Simulation summary

ordered In₁.₅Al₀.₅O₃ in R3̄, No. 148 / hybrid DFT (HSE06) / calculated minimum direct energy gap: 3.53 eV / calculated energy gap including spin-orbit interaction: 3.38 eV / density: 6.60 g/cm³ / ΔE vs. competing phases: 26 meV per atom
FePt₃ in I4/mmm, No. 139, +1.5% biaxial strain in the (001) plane, other dimensions held / hybrid DFT (HSE06) / DOS within ~0.2 eV of EF: 0.575 states/eV per atom / spin polarization near the Fermi level: -40.05 % / maximum atom-resolved spin moment: 3.759 μ_B / energy relative to the unstrained structure: 10.15 meV per atom / mean in-plane normal stress in the tension-positive convention: 7.106 GPa [observed: unstrained FePt3 (phase not stated): ordered moment = 3.3 μB (for Fe)]
Ca₄P₂Se in Fd3̄m, No. 227 / DFT (r2SCAN) / band gap Eg neglecting spin-orbit coupling (r2SCAN): 1.65 eV
CoRuAs₂ in Pmn2₁, No. 31 / DFT (r2SCAN) / incompressibility: 152 GPa